Q: What does GGA-PBEsol give for Ta3Nb3Fe7 in R3m?
A: The volume of the unit cell (hexagonal axes, 39 atoms) is 526.7 Å³.

Task: estimate the r2SCAN+rVV10 result for Ag6IrCl12 in R-3.
Answer: volume of the unit cell (hexagonal axes, 57 atoms) 1278 Å³

Task: estimate the MACE-MPA-0 (machine-learned potential) result for CaHgAs in C2/m.
Answer: volume of the unit cell 317.5 Å³ and number of atoms in the cell 12

Q: What does HSE give for Al4N3P in P3m1?
A: The volume of the unit cell (8 atoms) is 99.41 Å³.

Q: What does EAM (force field) give for AuPt₄Ti₅ in P4/mmm?
A: The volume of the unit cell is 165.0 Å³, the number of atoms in the cell is 10 and the volume per atom is 16.50 Å³.

Q: What does r2SCAN+U give for V₃NpCs₂F₁₂ in C2/m?
A: The volume of the unit cell is 604.4 Å³ and the number of atoms in the cell is 36.

Task: estimate the GGA-PBEsol result for Zn₃HgSe₃Te in R3m.
Answer: volume of the unit cell (hexagonal axes) 607.3 Å³ and number of atoms in the cell 24

Q: What does r²SCAN give for Zn2TiMoN4 in P63mc?
A: The volume of the unit cell (16 atoms) is 168.2 Å³.